Simulation summary

| formula | space group | theory | wavelength (dip in reflectance) [nm] | reflectance (dip in reflectance) [%] |
|---|---|---|---|---|
| CaGe2MgPd | I-4m2 | r2SCAN | 740 | 39 |
| Ag3Au2Zn4 | C2/m | r2SCAN | 480 | 49 |
| Co3GaZr2 | P6_3/mmc | r2SCAN | 660 | 56 |
| NbTi2Zn | P4/mmm | r2SCAN | 660 | 52 |
| GaLaPdPt | P-6m2 | r2SCAN | 480 | 38 |
| Th2Zn17-type Fe17Pr2 | R-3m | r2SCAN | 460 | 52 |
| As4CaScY2 | P2/m | r2SCAN | 420 | 28 |
| LiPaPt6 | P4/mmm | r2SCAN | 620 | 51 |
| IrLi2Mg2NiSn2 | P-4m2 | r2SCAN | 470 | 32 |
| Pt2Sr2Zn | Immm | r2SCAN | 600 | 38 |
| Ca2Rh6B | Fm-3m | r2SCAN | 520 | 62 |
| Ga5LaRu2 | Immm | r2SCAN | 410 | 39 |
| C2ScW | P6_3/mmc | r2SCAN | 530 | 33 |
| AuGe3La2 | C2/m | r2SCAN | 500 | 45 |
| Sr2IrZn2 | C2/m | r2SCAN | 700 | 48 |
| PPd2SiSr | I4mm | r2SCAN | 480 | 31 |
| AcCuLaS4 | P2_1/m | r2SCAN | 630 | 20 |
| TaPd6Ga | P4/mmm | r2SCAN | 580 | 59 |
| FeSb2Y | P4/nmm | r2SCAN | 460 | 42 |
| AlBa2Cu2 | Immm | r2SCAN | 400 | 41 |